Calculated properties

We ran r²SCAN+rVV10 on amorphous ZrO2–HfO2–TiO2–Ta2O5 (43.8 mol% ZrO2, 26 mol% HfO2, 26 mol% TiO2, 4.2 mol% Ta2O5) (remark: a learned potential made the glass; this method failed its lab check; its conductivities tend to be low) and found that its harmonic (Allen-Feldman) thermal conductivity at 100 K is 0.415 W m⁻¹ K⁻¹, its harmonic (Allen-Feldman) thermal conductivity at 150 K is 0.595 W m⁻¹ K⁻¹, its harmonic (Allen-Feldman) thermal conductivity at 200 K is 0.730 W m⁻¹ K⁻¹, its harmonic (Allen-Feldman) thermal conductivity at 250 K is 0.828 W m⁻¹ K⁻¹, its harmonic (Allen-Feldman) thermal conductivity at 400 K is 0.987 W m⁻¹ K⁻¹ and its harmonic (Allen-Feldman) thermal conductivity at 500 K is 1.04 W m⁻¹ K⁻¹.
We ran r²SCAN+rVV10 shifted to the HSE06 gap on Rb2PbUTe4 in P2/m and found that its refractive index at 589 nm normal to the ab plane is 2.66, its n_a(589 nm) is 3.21 and its index of refraction for b-polarized light (589 nm) is 3.43.